When MgP₃O₉ (Cc, No. 9) is calculated with r²SCAN, the principal EFG component Vzz at the Mg site is 0.65 ×10²¹ V/m², the electric field gradient asymmetry η at the magnesium nucleus is 0.97, the magnitude of the Mg quadrupole coupling constant is 3.11 MHz and the highest Mg NQR frequency is 0.826 MHz.
When Ba2Cu2CoO2S2 (I4/mmm) is calculated with r²SCAN, the principal EFG component Vzz at the O site is 6.65 ×10²¹ V/m², the electric field gradient asymmetry η at the oxygen nucleus is 0.69, the magnitude of the O quadrupole coupling constant is 4.12 MHz, the highest O NQR frequency is 1.15 MHz, the principal EFG component Vzz at the S site is 0.99 ×10²¹ V/m² and the electric field gradient asymmetry η at the sulfur nucleus is 0.98.
When In₂ZrF₁₁ (Ibam, No. 72) is calculated with r²SCAN, the principal EFG component Vzz at the In site is -6.18 ×10²¹ V/m², the electric field gradient asymmetry η at the indium nucleus is 0.77, the magnitude of the In quadrupole coupling constant is 115 MHz, the highest In NQR frequency is 18.3 MHz, the principal EFG component Vzz at the Zr site is 6.98 ×10²¹ V/m² and the electric field gradient asymmetry η at the zirconium nucleus is 0.62.
We ran r²SCAN on TlAg₂IF₂ (P2₁/m, No. 11) and found that its principal EFG component Vzz at the F site is -0.81 ×10²¹ V/m² and its electric field gradient asymmetry η at the fluorine nucleus is 0.37.
When Al₃O₃N (R3̄m, No. 166) is calculated with r²SCAN, the principal EFG component Vzz at the O site is 3.64 ×10²¹ V/m², the electric field gradient asymmetry η at the oxygen nucleus is 0.51, the magnitude of the O quadrupole coupling constant is 2.25 MHz, the highest O NQR frequency is 0.646 MHz, the principal EFG component Vzz at the N site is 1.43 ×10²¹ V/m² and the electric field gradient asymmetry η at the nitrogen nucleus is 0.00.
When Zr₂Pd₄Pt (C2/m, No. 12) is calculated with r²SCAN, the principal EFG component Vzz at the Zr site is 2.83 ×10²¹ V/m², the electric field gradient asymmetry η at the zirconium nucleus is 0.54, the magnitude of the Zr quadrupole coupling constant is 12.0 MHz and the highest Zr NQR frequency is 3.43 MHz.
When MgZrRh₂ (P4/mmm, No. 123) is calculated with r²SCAN, the principal EFG component Vzz at the Mg site is 0.01 ×10²¹ V/m², the principal EFG component Vzz at the Zr site is 2.78 ×10²¹ V/m², the electric field gradient asymmetry η at the zirconium nucleus is 0.00, the magnitude of the Zr quadrupole coupling constant is 11.8 MHz, the highest Zr NQR frequency is 3.55 MHz and the principal EFG component Vzz at the Rh site is -5.68 ×10²¹ V/m².
We ran r2SCAN+rVV10 on SrLaBi (P4/nmm, No. 129) and found that its principal EFG component Vzz at the Sr site is -1.26 ×10²¹ V/m², its electric field gradient asymmetry η at the strontium nucleus is 0.00, its magnitude of the Sr quadrupole coupling constant is 9.29 MHz, its highest Sr NQR frequency is 1.55 MHz, its principal EFG component Vzz at the La site is -14.0 ×10²¹ V/m² and its electric field gradient asymmetry η at the lanthanum nucleus is 0.00.
We ran r2SCAN+rVV10 on Ba₅O₄ (I4/m, No. 87) and found that its principal EFG component Vzz at the O site is -0.66 ×10²¹ V/m², its electric field gradient asymmetry η at the oxygen nucleus is 0.67, its magnitude of the O quadrupole coupling constant is 0.408 MHz and its highest O NQR frequency is 0.114 MHz.
We ran r2SCAN+U on KMg2FeAlSi3O12 (P1) and found that its principal EFG component Vzz at the Al site is 0.99 ×10²¹ V/m², its electric field gradient asymmetry η at the aluminum nucleus is 0.43, its magnitude of the Al quadrupole coupling constant is 3.50 MHz and its highest Al NQR frequency is 1.02 MHz.
When Ca2CuRuO6 (C2) is calculated with r2SCAN+U, the principal EFG component Vzz at the Ca site is -2.79 ×10²¹ V/m², the electric field gradient asymmetry η at the calcium nucleus is 0.47, the magnitude of the Ca quadrupole coupling constant is 2.75 MHz, the highest Ca NQR frequency is 0.577 MHz, the principal EFG component Vzz at the Cu site is 6.07 ×10²¹ V/m² and the electric field gradient asymmetry η at the copper nucleus is 0.04.
When BaSrRh4Sn2 (P-6m2) is calculated with r²SCAN, the principal EFG component Vzz at the Ba site is -18.5 ×10²¹ V/m², the electric field gradient asymmetry η at the barium nucleus is 0.00, the magnitude of the Ba quadrupole coupling constant is 105 MHz, the highest Ba NQR frequency is 52.7 MHz, the principal EFG component Vzz at the Sr site is -9.69 ×10²¹ V/m² and the electric field gradient asymmetry η at the strontium nucleus is 0.00.
We ran r²SCAN on ScCo₅ (F4̄3m, No. 216) and found that its principal EFG component Vzz at the Sc site is 0.00 ×10²¹ V/m².
When Rb₄PdP₂S₈ (P1̄, No. 2) is calculated with r2SCAN+rVV10, the principal EFG component Vzz at the P site is 2.64 ×10²¹ V/m² and the electric field gradient asymmetry η at the phosphorus nucleus is 0.83.
When RbInHfCl₆ (P3̄1c, No. 163) is calculated with r2SCAN+rVV10, the principal EFG component Vzz at the Cl site is 6.97 ×10²¹ V/m², the electric field gradient asymmetry η at the chlorine nucleus is 0.37, the magnitude of the Cl quadrupole coupling constant is 13.8 MHz and the highest Cl NQR frequency is 7.04 MHz.
We ran r2SCAN+rVV10 on C₅H₃Cl₂HgI₂N (C2/c, No. 15) and found that its principal EFG component Vzz at the N site is -7.40 ×10²¹ V/m², its electric field gradient asymmetry η at the nitrogen nucleus is 0.26, its magnitude of the N quadrupole coupling constant is 3.66 MHz and its highest N NQR frequency is 2.98 MHz.
We ran r²SCAN on LaAuZnAl₂ (I4̄m2, No. 119) and found that its principal EFG component Vzz at the La site is 2.57 ×10²¹ V/m², its electric field gradient asymmetry η at the lanthanum nucleus is 0.00, its magnitude of the La quadrupole coupling constant is 12.8 MHz, its highest La NQR frequency is 2.74 MHz, its principal EFG component Vzz at the Zn site is -3.49 ×10²¹ V/m² and its electric field gradient asymmetry η at the zinc nucleus is 0.00.
We ran r²SCAN on BaCaMg2Rh (P4/mmm) and found that its principal EFG component Vzz at the Ba site is -2.10 ×10²¹ V/m², its magnitude of the Ba quadrupole coupling constant is 12.0 MHz, its highest Ba NQR frequency is 5.99 MHz, its principal EFG component Vzz at the Ca site is -4.75 ×10²¹ V/m² and its electric field gradient asymmetry η at the calcium nucleus is 0.00.
We ran r²SCAN on SrCr₂P₂ (I4/mmm, No. 139) and found that its principal EFG component Vzz at the Sr site is -2.66 ×10²¹ V/m², its electric field gradient asymmetry η at the strontium nucleus is 0.00, its magnitude of the Sr quadrupole coupling constant is 19.6 MHz, its highest Sr NQR frequency is 3.27 MHz, its principal EFG component Vzz at the Cr site is 2.94 ×10²¹ V/m² and its electric field gradient asymmetry η at the chromium nucleus is 0.00.
When Na₂Pa₂Te₅ (Cmce, No. 64) is calculated with r2SCAN+rVV10, the principal EFG component Vzz at the Na site is -0.47 ×10²¹ V/m², the electric field gradient asymmetry η at the sodium nucleus is 0.82, the magnitude of the Na quadrupole coupling constant is 1.19 MHz and the highest Na NQR frequency is 0.660 MHz.
When UAl3 (Pm-3m) is calculated with r²SCAN, the principal EFG component Vzz at the U site is 0.00 ×10²¹ V/m², the principal EFG component Vzz at the Al site is 2.74 ×10²¹ V/m², the electric field gradient asymmetry η at the aluminum nucleus is 0.00, the magnitude of the Al quadrupole coupling constant is 9.72 MHz and the highest Al NQR frequency is 2.92 MHz.
We ran r²SCAN on ScRuGa₂ (P2₁/m, No. 11) and found that its principal EFG component Vzz at the Sc site is -3.37 ×10²¹ V/m², its electric field gradient asymmetry η at the scandium nucleus is 0.92, its magnitude of the Sc quadrupole coupling constant is 17.9 MHz, its highest Sc NQR frequency is 3.49 MHz, its principal EFG component Vzz at the Ru site is -4.58 ×10²¹ V/m² and its electric field gradient asymmetry η at the ruthenium nucleus is 0.12.
We ran r²SCAN on Hf₂PtAl₂ (P4/mbm, No. 127) and found that its principal EFG component Vzz at the Hf site is -17.8 ×10²¹ V/m², its magnitude of the Hf quadrupole coupling constant is 1453 MHz, its highest Hf NQR frequency is 311 MHz, its principal EFG component Vzz at the Al site is 0.89 ×10²¹ V/m² and its electric field gradient asymmetry η at the aluminum nucleus is 0.22.
When SrMg3Pd2 (P6/mmm) is calculated with r²SCAN, the principal EFG component Vzz at the Pd site is -4.70 ×10²¹ V/m², the electric field gradient asymmetry η at the palladium nucleus is 0.61, the magnitude of the Pd quadrupole coupling constant is 75.1 MHz and the highest Pd NQR frequency is 21.2 MHz.